First-principles data

Within r2SCAN+U, CsNa2PuCl6 (R3, no. 146) is found to have a magnetic moment of 5.0 μB per formula unit.

zircon-type scandium arsenate was studied in r2SCAN+rVV10, where its magnetic moment equals 0.00 μB per formula unit.